Calculated properties

| Formula | Space group | Functional | Result |
|---|---|---|---|
| AlKGe | Pnma, #62 | HSEsol | calculated electronic band gap 0.4 eV |
| Ce₃Si₄ | Immm, #71 | r²SCAN | atomic volume 23 Å3/atom |